First-principles data

At the TASK level, AgBC4N4 (P-43m, no. 215) (under 1.5 GPa) shows a calculated electronic band gap of 4.87 eV.
According to r2SCAN, AsMoO6Rb (Fddd, no. 70) has a formation energy from the elements of -1.88 eV/atom.
At the r2SCAN+D4+SOC level, AgCuIn2Se2Te2 (C2, no. 5) shows a formation energy from the elements of -0.42 eV/atom.
According to r2SCAN, Au3Ba2Pt (Pmm2, no. 25) has an imaginary dielectric function ε_2 (interband only) at 0.5 eV of 21, an imaginary dielectric function ε_2 (interband only) at 0.75 eV of 8.7, an imaginary dielectric function ε_2 (interband only) at 1 eV of 6.1, an imaginary dielectric function ε_2 (interband only) at 1.25 eV of 7.8, an imaginary dielectric function ε_2 (interband only) at 1.5 eV of 12 and an imaginary dielectric function ε_2 (interband only) at 2 eV of 10.
According to HSE06, ordered Ba0.5Sr0.5PtO3 (P31m, no. 157) has a calculated minimum direct band gap of 3.72 eV.
At the r2SCAN level, low-temperature phase BiMn (P63/mmc, no. 194) shows an ε_1 at 633 nm of -0.09 and an ε″(633 nm) of 14.
At the PBEsol level, CoSn (10-10) (P63/mmc, no. 194) (film thickness 13.3 Å) shows an electronic DOS in a window of about ±0.2 eV centered on the Fermi energy of 1.042 states/eV per atom.
At the r2SCAN level, B2CYb (P42/mbc, no. 135) shows a G of 138 GPa, a modulus of elasticity of 324 GPa, a Poisson's coefficient ν of 0.17, a density of 8.20 g/cm3, an incompressibility K of 156 GPa and a universal elastic anisotropy (A_U) of 0.42.